DFT results

With r2SCANh, we obtain for Ra2YBiO6 (Fm-3m) a unit cell volume of 648.8 Å³ and a number of atoms in the cell of 40.